Pd8SnGe (C2/m) was studied in MACE-MPA-0 (machine-learned potential), where its lowest ω_opt(Γ) (< 0 if imaginary) equals 61.83 1/cm.